Computed values

According to r2SCAN+rVV10, Sc2AsPO6 (R3m) (remark: doubtful: it includes the strain energy of another functional's geometry) has a heat of formation of -2.71 eV atom⁻¹.
At the r2SCAN+rVV10 level, Ba3SiI2 (Fddd) shows a m*h,∥c of 5.1 m_e, a hole mass along the b-axis of 6.9 m_e and a hole effective mass along the a axis of 9.8 m_e.
At the r2SCAN + SOC level, FeIrPd (P4/nmm) shows an orbital magnetic moment of iron with spins along c of 0.070 μB and an orbital magnetic moment of palladium with spins along c of -0.002 μB.
According to r2SCAN + SOC, electrons in AgSbTe2 (R-3m) (remark: The undoped crystal's own electrons and holes change the coefficient by 10 μV/K or more up to 10²⁰ per cm³ at 300 K, up to 10²¹ at 600 K and up to 10²¹ at 900 K, and the second set's often at heavier doping and lower temperature too. Those values, of which some even have their sign reversed, hang on the overlap, and on giving electrons and holes the same relaxation time. r2SCAN can close a real gap. HSE06 gives these bands no gap) has a maximum power factor divided by relaxation time at 300 K of 6.0 ×10¹⁰ W/(m K² s), a maximum power factor divided by relaxation time at 600 K of 16 ×10¹⁰ W/(m K² s) and a maximum power factor divided by relaxation time at 900 K of 26 ×10¹⁰ W/(m K² s).
According to r2SCAN+rVV10, Cmcm SrSn(010) on P213 PtAl(110) has a work of separation of 1.85 J/m2, a shortest interfacial contact distance of 2.71 Å and a Φ(SrSn) − Φ(PtAl) of -2.77 eV.
According to r2SCAN, BaCu2Al (P63/mmc) has an Im ε_inter at ħω = 3 eV of 4.8 and an Im ε_inter at ħω = 5 eV of 3.9.
According to r2SCAN, tetragonal SnHfY (P4/nmm) has an unscreened plasma energy of the conduction electrons of 2.71 eV, a minimum unscreened ħω_p over polarizations of 1.64 eV, a lowest bulk plasmon energy of 14.42 eV, an absorptance averaged over the solar spectrum in the opaque limit of 51 %, a luminous transmittance of a 10 nm thick film of 26 % and a width of the hyperbolic region of 0.00 eV.
At the r2SCAN level, orthorhombic Ni2Y3B6 (Immm) (spin-orbit: if heavy) shows an Allen–Dynes logarithmic average frequency of 36.4 meV, an intrinsic London penetration depth from r²SCAN, with any correction for spin-orbit coupling of 59 nm, a ξ0 (clean limit, r2SCAN + any SOC correction) of 641 nm and a r2SCAN λ⟨ω²⟩ with spin-orbit correction where applied of 880 meV².
At the r2SCAN + SOC level, rhombohedral HfAg2TeO6 (R3) (remark: The undoped crystal's own electrons and holes change the coefficient by 10 μV/K or more up to 10¹⁹ per cm³ at 900 K, and the second set's often at heavier doping and lower temperature too. Those values, of which some even have their sign reversed, hang on the gap, and on giving electrons and holes the same relaxation time. r2SCAN usually makes a gap too narrow. HSE06 gives these bands a gap of 2.31 eV) shows a thermopower S (undoped, T = 900 K) of -553 uV/K.
According to r2SCAN, Sc6Ga2Al (P-62m) has a D(EF) of 0.51 per eV per atom.
According to r2SCAN with HSE06 band edges, a vacancy on the gallium sublattice (V_Ga) in tetragonal GaInN2 (I-42d) (atomic chemical potentials pinned by the products of host decomposition) has a ΔEf(q = +3) with the Fermi energy at the VBM of 2.94 eV, a ΔEf(q = +2) with the Fermi energy at the VBM of 3.85 eV, a ΔEf(q = +1) with the Fermi energy at the VBM of 4.47 eV and a ΔEf(q = 0) with the Fermi energy at the VBM of 5.96 eV.
At the r2SCAN+rVV10 with HSE06 band edges level, F on Te's site in tetradymite (Bi2Te2S) (R-3m) (in the growth that favours it most) (remark: further charges may be stable) shows an energy of defect formation with the Fermi level at the gap centre of 0.66 eV.
According to r2SCAN, orthorhombic Cu2Ho2O5 (Pna2_1) has a shear modulus G of 55 GPa and a Young's modulus of 146 GPa.
When Al3Na5F14 (P4/mnc) is measured, the refractive index is 1.33 (chiolite) and the size of the birefringence is 0.007 (chiolite, single crystal, at 589 nm). At the HSE06 level, tetragonal Al3Na5F14 (P4/mnc) shows an optical dielectric constant of 1.83, an index of refraction of 1.35, a birefringence magnitude of 0.006, a sub-gap reflectivity R of 0.022 and a clamped-ion polarisability of 13.0 Å³ per formula unit.
At the r2SCAN level, orthorhombic V2NbSb (Ama2) shows a Nb 4d partial density of states at the Fermi level per eV per Nb atom of 0.31, a V 3d partial density of states at the Fermi level per eV per V atom of 0.60, a Sb 5s partial density of states at the Fermi level per eV per Sb atom of 0.003 and a Sb 5p partial density of states at the Fermi level per eV per Sb atom of 0.022.
According to r2SCAN + SOC, cubic GaCuCoMn (F-43m) has a Mn orbital moment for magnetization along the a axis of 0.008 μB, a Co orbital moment for magnetization along the a axis of 0.054 μB and a Cu orbital moment for magnetization along the a axis of 0.007 μB.
At the r2SCAN+rVV10 level, P4/mmm MnPd(001) on Fm-3m Ni(100) shows a work of separation of 4.33 J/m2, a shortest interfacial contact distance of 2.36 Å and a Φ(MnPd) − Φ(Ni) of -0.42 eV.
According to r2SCAN+rVV10, tetragonal PbFr2Br2Cl2 (I4/mmm) has a heat of formation of -1.78 eV atom⁻¹.
According to r2SCAN, a neutral gallium antisite on the antimony site (Ga_Sb) in tetragonal AlGa2PSb2 (I-4m2) (30-atom simulation cell) has a net magnetic moment of the simulation cell (spin only) of 0.075 μB and a maximum site-projected spin moment of 0.011 μB.
According to r2SCAN, tetragonal RuMnHf2 (P4/mmm) has a ħω_p of 4.77 eV, a root mean square (RMS) electron velocity on the Fermi surface of 4.69 ×10⁵ m/s, an interconnect figure of merit ρλ of 10.9 ×10⁻¹⁶ Ω m², a lowest plasma frequency ωp of 4.70 eV, a plasma frequency along the direction where it is highest of 4.91 eV and a resistivity–mean free path product along the best axis of 10.5 ×10⁻¹⁶ Ω m².
According to SCAN+rVV10, tetragonal PdRhV2 (P4/mmm) has a computed VBM–CBM gap of 0.00 eV.
According to r2SCAN+U, Co3NbO8 (Cc) has a B0 of 142 GPa.
At the HSE06 level, RbTaBr6 (R-3m) shows a heat of formation of -1.33 eV atom⁻¹.
According to r2SCAN, tetragonal Ga3CuSm (I4mm) has a number of electrons in occupied 5d states per Sm atom of 2.3, a mean energy of the filled samarium 5d states measured from the Fermi level of -2.44 eV, a number of electrons in occupied 3d states per Cu atom of 9.7, a mean energy of the filled copper 3d states measured from the Fermi level of -3.72 eV, a number of electrons in occupied 4s states per Ga atom of 1.1 and a mean energy of the filled gallium 4s states measured from the Fermi level of -6.71 eV.